Pt(100) [Fm-3m] on top of Th(100) [Fm-3m], fit 2; r²SCAN+rVV10; work per unit area to separate the interface into two free surfaces: 5.21 J/m²; shortest interfacial contact distance: 2.65 angstrom; work function of Pt minus that of Th: 2.25 eV
NiAuIn (Imma, #74), ε_[010] = +1%, uniaxial; PBEsol+DMFT; maximum PM-phase persistent d-shell moment: 0.077 μB; maximum instantaneous local moment of a d shell: 0.980 μB; quasiparticle mass enhancement: 1.304